First-principles data

formula & space group & functional & result \\
\hline
HgCu4 & I4/m & GGA-PBEsol & elastic stiffness c33 163.5 GPa; elastic stiffness c44 68.04 GPa; ν (Hill average) 0.388; polycrystalline longitudinal sound velocity 4.091 km s⁻¹; transverse acoustic velocity v_T in polycrystalline form 1.752 km s⁻¹; Debye temperature from elastic wave velocities 250.3 K \\
cubic BaSnO3 & Pm-3m & vdW-DF-cx & elastic stiffness c33 285 GPa; elastic stiffness c44 96.4 GPa; elastic stiffness c66 96.4 GPa \\